Computed values

Task: estimate the DFT-LDA result for SbTe<sub>2</sub>Se<sub>3</sub> (Pm).
Answer: unit cell volume (6 atoms) 158.9 Å³ and volume per atom 26.48 Å³

Task: estimate the MACE-MPA-0 (machine-learned potential) result for Al<sub>4</sub>NPAs<sub>2</sub> (Cm).
Answer: volume of the conventional unit cell (16 atoms) 301.0 Å³

Task: estimate the SevenNet-0 (machine-learned potential) result for CsSrTeF (P4/nmm).
Answer: volume of the unit cell 256.1 Å³ and number of formula units Z 2

Task: estimate the HSE result for Zn<sub>2</sub>MgF<sub>6</sub> (P-31m).
Answer: unit-cell volume 101.6 Å³, number of formula units Z 1 and volume per atom 11.28 Å³

Task: estimate the r²SCAN result for AuLuSi (F-43m).
Answer: cell volume V 253.0 Å³ and number of atoms in the cell 12

Q: What does HSE06+D3 give for AlNaP<sub>2</sub>Se<sub>6</sub> (C2)?
A: The volume of the unit cell (20 atoms) is 492.4 Å³.

Q: What does r²SCAN give for BeLi<sub>2</sub>O<sub>2</sub> (Fdd2)?
A: The conventional cell volume is 292.0 Å³ and the number of formula units Z is 8.

Q: What does r²SCAN give for luzonite-type In3GaAs4 (P-43m)?
A: The volume of the unit cell is 215.8 Å³, the number of atoms in the cell is 8 and the volume per atom is 26.98 Å³.

Task: estimate the SevenNet-0 (machine-learned potential) result for NiCoMoSi<sub>6</sub> (P3m1).
Answer: unit-cell volume 124.9 Å³ and number of formula units Z 1

Task: estimate the HSEsol result for InAlOs<sub>2</sub>O<sub>8</sub> (P-1) (remark: doubtful).
Answer: cell volume V 126.5 Å³ and number of atoms in the cell 12

Task: estimate the r²SCAN result for MnTa<sub>2</sub> (I4/mcm).
Answer: unit-cell volume 193.8 Å³ and number of formula units Z 4

Task: estimate the LAK result for Nb<sub>6</sub>HfN<sub>7</sub> (R-3m).
Answer: unit cell volume (hexagonal axes, 42 atoms) 480.5 Å³